Computed values

Task: estimate the r2SCAN+rVV10 result for orthorhombic RbOCN in Ama2.
Answer: volume of the unit cell (Z = 8) 561.3 Å³

Task: estimate the r2SCAN result for cubic HfAlIr₂ in Fm3̄m.
Answer: unit cell volume (16 atoms) 250.5 Å³